Computed values

[r2SCAN+rVV10] BaSm2ZnSe5 (No. 140): mean atomic volume = 26 Å³/atom